compound	space group	system	method	remark	result
Ti3GaC2	P63/mmc	electrons	r2SCAN with spin–orbit coupling	The undoped crystal's own electrons and holes change the coefficient by 10 μV/K or more up to 10²¹ per cm³ at 300 K, up to 10²¹ at 600 K and up to 10²¹ at 900 K, and the second set's often at heavier doping and lower temperature too. Those values, of which some even have their sign reversed, hang on the overlap, and on giving electrons and holes the same relaxation time. r2SCAN can close a real gap. HSE06 gives these bands no gap	Seebeck coefficient (1e+18 cm⁻³ doping, 600 K) 21 μV K⁻¹; Seebeck coefficient (1e+19 cm⁻³ doping, 600 K) 21 μV K⁻¹; Seebeck coefficient (1e+20 cm⁻³ doping, 600 K) 21 μV K⁻¹; Seebeck coefficient (1e+21 cm⁻³ doping, 600 K) 22 μV K⁻¹
Bi3InSn2Se8	C2/m	holes	r2SCAN with spin–orbit coupling	The undoped crystal's own electrons and holes change the coefficient by 10 μV/K or more up to 10²⁰ per cm³ at 300 K, up to 10²⁰ at 600 K and up to 10²¹ at 900 K, and the second set's often at heavier doping and lower temperature too. Those values, of which some even have their sign reversed, hang on the gap, and on giving electrons and holes the same relaxation time. r2SCAN usually makes a gap too narrow. HSE06 gives these bands a gap of 0.08 eV	Seebeck coefficient (1e+20 cm⁻³ doping, 600 K) 79 μV K⁻¹; Seebeck coefficient (1e+21 cm⁻³ doping, 600 K) 94 μV K⁻¹
barium tantalum oxide (BaTa6O16)	Amm2	holes	r2SCAN with spin–orbit coupling	-	Seebeck coefficient (1e+18 cm⁻³ doping, 600 K) 704 μV K⁻¹; Seebeck coefficient (1e+19 cm⁻³ doping, 600 K) 506 μV K⁻¹; Seebeck coefficient (1e+20 cm⁻³ doping, 600 K) 308 μV K⁻¹; Seebeck coefficient (1e+21 cm⁻³ doping, 600 K) 122 μV K⁻¹
AgBaLaS2Se	Cmcm	holes	HSE06 with spin–orbit coupling	-	Seebeck coefficient (1e+18 cm⁻³ doping, 600 K) 622 μV K⁻¹; Seebeck coefficient (1e+19 cm⁻³ doping, 600 K) 425 μV K⁻¹; Seebeck coefficient (1e+20 cm⁻³ doping, 600 K) 242 μV K⁻¹; Seebeck coefficient (1e+21 cm⁻³ doping, 600 K) 98 μV K⁻¹